{"compound": "LaOSe", "space_group": "P21/c", "method": "r2SCAN+rVV10", "volume of the unit cell (12 atoms) [Å³]": 260.2}